When YCr$_{2}$Si$_{2}$C in P4/mmm, no. 123 is calculated with r²SCAN, the bulk modulus K is 155 GPa. When NiZnGa$_{4}$ in I4/mcm, no. 140 is calculated with r²SCAN, the bulk modulus K is 97 GPa. We ran r²SCAN+U on VSF$_{3}$ in P2$_{1}$/c, no. 14 and found that its bulk modulus K is 44 GPa. When Rb$_{3}$Pd$_{9}$Ge$_{4}$Si$_{2}$ in Cmcm, no. 63 is calculated with r²SCAN, the bulk modulus K is 92 GPa. We ran r²SCAN on Sc$_{4}$C$_{2}$Bi in R$\bar{3}$m, no. 166 and found that its bulk modulus K is 90 GPa. We ran r²SCAN on SmPtP in P-6m2 and found that its bulk modulus K is 134 GPa. We ran PET-OMat-S (machine-learned potential) on TaMoNiAl9 in R3 and found that its bulk modulus K is 123 GPa. When Al4CO4 in Cmc21 is calculated with r²SCAN+rVV10, the bulk modulus K is 139 GPa. We ran r²SCAN+U on GeV2O6 in P-1 and found that its bulk modulus K is 153 GPa. We ran r²SCAN+rVV10 on K$_{3}$Cu$_{3}$P$_{2}$ in R$\bar{3}$m, no. 166 and found that its bulk modulus K is 33 GPa. When SbTe in Imm2, no. 44 is calculated with r²SCAN+rVV10, the bulk modulus K is 28 GPa. We ran r²SCAN+rVV10 on Ga$_{2}$Al$_{4}$Sb$_{3}$As$_{3}$ in I$\bar{4}$2d, no. 122 and found that its bulk modulus K is 66 GPa. We ran r²SCAN on WMo in Cmme, no. 67 and found that its bulk modulus K is 296 GPa. When CeOs4P12 in Im-3 is calculated with RPBE, the bulk modulus K is 168 GPa. In experiments on CeOs4P12 (Im-3), the bulk modulus is 150 GPa (filled skutterudite, LaFe4P12 type, x-ray diffraction). We ran r²SCAN+D4 on NdMoBO$_{6}$ in P2$_{1}$/c, no. 14 and found that its bulk modulus K is 97 GPa. When Mg2PtCu in Fm-3m is calculated with r²SCAN, the bulk modulus K is 105 GPa.